{"compound": "Tl3BS3", "space_group": "P21/m, No. 11", "method": "DFT-r2SCAN", "remark": "without LO-TO splitting", "highest-frequency Γ mode without LO–TO splitting [cm-1]": 831}
{"compound": "BiClF8", "space_group": "P-1, No. 2", "method": "r²SCAN+rVV10 shifted to the HSE06 gap", "direct-transition absorption onset at α = 1 × 10⁴ cm⁻¹ [eV]": 4.54, "calculated offset of the absorption onset above the band gap [eV]": 0.20, "direct-transition absorption onset at α = 10 × 10⁴ cm⁻¹ [eV]": 5.49, "absorption coefficient at 589 nm from direct transitions [per μm]": 0.00, "maximum theoretical PV efficiency for a 0.5-micrometer-thick absorber (direct absorption only) [%]": 0.0}
{"compound": "La6RuZn2", "space_group": "Amm2, No. 38", "method": "DFT-r2SCAN", "L* (CIELAB colour)": 83, "color coordinate a*": 1, "yellowness (b*)": 1, "chroma C*": 2}
{"compound": "β-Si3N4", "space_group": "P63/m", "system": "Ge on Si's site next to Mg on Si's site", "method": "DFT-HSE06", "remark": "the host may rearrange around Ge_Si–Mg_Si(+1)", "pair binding energy (isolated defects minus complex) for E_F at the VBM [eV]": 0.15}